DFT results

Formula & Space group & Functional & Volume of the conventional unit cell (Z = 2) [Å³] \\
\hline
BiThTe & P4/nmm & rev-vdW-DF2 & 186.7 \\